First-principles data

- Mo5V (Cmmm): r²SCAN+rVV10 unit cell volume 181.4 Å³, number of atoms in the cell 12
- GeIn2S2Te2 (I-4m2): PET-MAD-S 1.6 (machine-learned potential) unit cell volume (Z = 2) 374.6 Å³
- LaOCl (P4/nmm): DFT-PBEsol unit-cell volume 113.3 Å³, number of formula units Z 2
- Zn3PtY2 (Pmm2): DFT-r2SCAN unit cell volume 119.9 Å³, number of formula units Z 1, volume per atom 19.98 Å³
- PtSn3S8 (R-3m): BLYP cell volume (hexagonal axes) 939.9 Å³, number of atoms in the cell 36, volume per atom 26.11 Å³
- AcRuCoO6 (P312): DFT-r2SCAN unit-cell volume 117.9 Å³, number of formula units Z 1, volume per atom 13.10 Å³
- Sc2LuLa3O9 (P3m1): DFT-PBEsol unit cell volume (Z = 1) 205.7 Å³
- Li3MgGa4O7N (Cm): r²SCAN+rVV10 unit cell volume 285.1 Å³, number of atoms in the cell 32
- Ta2Hf2MgC2 (P-3m1): DFT-r2SCAN cell volume (Z = 2) 224.0 Å³
- Ga2Zr6C (P2_1/c): DFT-PBEsol cell volume (Z = 2) 344.7 Å³, volume per atom 19.15 Å³
- Ti5Zn4B10 (P3m1): DFT-PBE volume of the unit cell (19 atoms) 195.1 Å³
- NbZr3Si2C2 (P3m1): DFT-r2SCAN unit cell volume (8 atoms) 124.6 Å³, volume per atom 15.57 Å³
- ordered Sc0.5In0.5N (P4/nmm): MS-PBEl volume of the unit cell (8 atoms) 97.91 Å³
- ordered Cd0.5Zn0.5S (P3m1): DFT-PBEsol unit cell volume (4 atoms) 87.28 Å³
- Mo2Ta2CN (Pm): DFT-PBEsol unit cell volume 76.80 Å³, number of atoms in the cell 6
- BiInRbCsI6 (R3): DFT-HSE06 unit-cell volume (hexagonal axes, Z = 3) 1507 Å³